Within DFT (r2SCAN), KSi (potassium monosilicide) in I4$_1$/acd is found to have an average longitudinal optical (LO) phonon energy of 20 meV.
Within DFT (r2SCAN), Ca$_3$Ga$_2$N$_4$ in C2/c is found to have an average longitudinal optical (LO) phonon energy of 62 meV.
monoclinic silicon monoarsenide in C2/m was studied in r2SCAN+rVV10 and r2SCAN, where its average longitudinal optical (LO) phonon energy equals 39 meV.
Within DFT (r2SCAN), Hf$_2$ZrNi$_4$Bi$_4$ in I$\bar{4}$2m is found to have an average longitudinal optical (LO) phonon energy of 28 meV.
Within r2SCAN+rVV10 and r2SCAN, Mo2SeS3 in P3m1 is found to have an average longitudinal optical (LO) phonon energy of 38 meV.
Within r2SCAN+rVV10 and r2SCAN, Ag2MgSiTe4 in I-42m is found to have an average longitudinal optical (LO) phonon energy of 29 meV.
Within DFT (r2SCAN), ScIn$_2$AlO$_6$ in R3 is found to have an average longitudinal optical (LO) phonon energy of 79 meV.
Sr$_4$Bi$_2$O in I4mm was studied in r2SCAN+rVV10 and r2SCAN, where its average longitudinal optical (LO) phonon energy equals 20 meV.